Calculated properties

With r2SCAN+D3, we obtain for linnaeite (Co₃S₄) a unit cell volume of 828.2 Å³, a number of atoms in the cell of 56 and a volume per atom of 14.79 Å³.

With r2SCAN meta-GGA, we obtain for ordered Cd₀.₂₅Hg₀.₇₅S (Amm2) a unit cell volume (16 atoms) of 415.6 Å³.